Computed values

CsYPuI6 (P312)
functional: r2SCAN+U
cell volume (Z = 1): 486.4 Å³

Sc$_{3}$CoAl$_{3}$Si$_{2}$ (P-62m)
functional: HSE12s
cell volume (Z = 1): 146.9 Å³
volume per atom: 16.32 Å³

BaLu$_{2}$O$_{4}$ (Pnma)
functional: r2SCAN
cell volume (28 atoms): 416.4 Å³
volume per atom: 14.87 Å³

Y2PdZn3Ga4 (P-4m2)
functional: r2SCAN
cell volume (10 atoms): 180.0 Å³

CrMn$_{2}$B$_{4}$ (Immm)
functional: r2SCAN
cell volume (Z = 2): 113.4 Å³
volume per atom: 8.100 Å³

Na$_{3}$PtO$_{4}$ (P2/c)
functional: r2SCANh
cell volume: 184.2 Å³
number of formula units Z: 2

Ca$_{7}$CdGe$_{16}$O$_{40}$ (Cm)
functional: r2SCANh
cell volume (128 atoms): 1375 Å³
volume per atom: 10.74 Å³

Cu$_{2}$CoF$_{6}$ (P-1)
functional: r2SCAN+U
cell volume (Z = 2): 209.9 Å³

Rb$_{2}$FCl (R-3m)
functional: PBEsol+D3
cell volume (hexagonal axes): 330.0 Å³
number of formula units Z: 3
volume per atom: 27.50 Å³

Y$_{2}$TaNbN$_{4}$O$_{2}$ (C2)
functional: MACE-MPA-0+D3(BJ) (machine-learned potential)
cell volume: 251.4 Å³
number of atoms in the cell: 20

Sr$_{2}$RhGaN (P4/mmm)
functional: r2SCAN
cell volume (5 atoms): 111.0 Å³

L12 PdCu3 (Pm-3m)
functional: LDA
cell volume (4 atoms): 46.95 Å³

Sr4Ta2O9 (P63/m)
functional: r2SCAN
cell volume (30 atoms): 470.7 Å³
volume per atom: 15.69 Å³

Mn$_{7}$Al$_{10}$Bi$_{2}$ (P4/nmm)
functional: r2SCAN
cell volume (Z = 2): 625.9 Å³
volume per atom: 16.47 Å³

HfNiSi$_{2}$ (Pmn2$_{1}$)
functional: PBE
cell volume: 113.8 Å³
number of formula units Z: 2

CoFeO$_{3}$ (R3c)
functional: r2SCAN
cell volume (hexagonal axes): 275.7 Å³
number of formula units Z: 6
volume per atom: 9.190 Å³

ZrTiB4 (P6/mmm)
functional: r2SCAN
cell volume: 56.35 Å³
number of formula units Z: 1

simple cubic Bi (Pm-3m)
functional: PBE
cell volume: 34.88 Å³
number of atoms in the cell: 1
volume per atom: 34.88 Å³

Y$_{5}$In$_{2}$O (Pnma)
functional: r2SCAN
cell volume (32 atoms): 815.0 Å³

SrCaAuZn (Amm2)
functional: PET-OMAD-S (machine-learned potential)
cell volume: 216.7 Å³
number of formula units Z: 2
volume per atom: 27.08 Å³

TlAlO2 (Ima2)
functional: HSE06
cell volume (Z = 4): 241.3 Å³
volume per atom: 15.08 Å³

Sn$_{2}$Sb$_{3}$O$_{10}$ (C2/m)
functional: r2SCAN
remark: doubtful
cell volume: 401.0 Å³
number of atoms in the cell: 30
volume per atom: 13.37 Å³

CuO (P42/mmc)
functional: vdW-DF
cell volume: 47.39 Å³
number of atoms in the cell: 4
volume per atom: 11.85 Å³

Lu$_{6}$TeS$_{12}$ (R-3)
functional: PBEsol
cell volume (hexagonal axes): 1255 Å³
number of atoms in the cell: 57